crystal & symmetry & method & result \\
\hline
RhV & Pmma, No. 51 & r²SCAN+SOC & density of states within about 0.4 eV of the Fermi level 1.077 states/eV per atom \\
CuCsF5 & Immm, No. 71 & DFT-r2SCAN & energy above hull 7 meV/atom; cohesive energy 3.18 eV/atom; density 4.27 g/cm³ \\